Compound, Symmetry, Functional, Result
Ac3Pb4, "Cmcm, no. 63", r²SCAN+rVV10, cell volume 995.1 Å³; number of formula units Z 4
GeSn3O8, "P2/m, no. 10", SevenNet-l3i5+D3(BJ) (machine-learned potential), cell volume 140.2 Å³; number of formula units Z 1
NiSi, "F-43m, no. 216", DFT-LDA, cell volume (8 atoms) 129.0 Å³
Sn4F4I3Br, "Cm, no. 8", r²SCAN+rVV10+SOC, cell volume (24 atoms) 620.0 Å³; volume per atom 25.83 Å³
Sr2MgMn2Bi2O2, I4/mmm, r2SCAN meta-GGA, cell volume 372.6 Å³; number of atoms in the cell 18
RuBe7Ge8As16, "P1, no. 1", r2SCAN meta-GGA, cell volume 642.6 Å³; number of atoms in the cell 32; volume per atom 20.08 Å³
Ca8SnGeP2, "I4/mmm, no. 139", DFT-LDA, cell volume 679.7 Å³; number of formula units Z 2
Ag2Cd(CN)4, C2/m, r2SCAN meta-GGA, cell volume (Z = 2) 402.2 Å³; volume per atom 18.28 Å³
CoBeB, "P-62m, no. 189", r2SCAN meta-GGA, cell volume (9 atoms) 67.41 Å³
YIr2Al3, "P6/mmm, no. 191", LAK, cell volume 103.8 Å³; number of atoms in the cell 6; volume per atom 17.31 Å³
Cs2SnI6 double perovskite, -, PBEsol+D3, cell volume 1468 Å³; number of formula units Z 4; volume per atom 40.77 Å³
Sc4Ti3O12, "P-1, no. 2", r2SCAN meta-GGA, cell volume (38 atoms) 407.7 Å³